crystal & symmetry & functional & MLFF Reuss bound on the bulk modulus at T = 300 K [GPa] \\
\hline
orthorhombic CoVHf & Imma & a learned potential, Reuss's bound at 300 K, on a structure that the potential relaxed and DFT didn't & 162.0 \\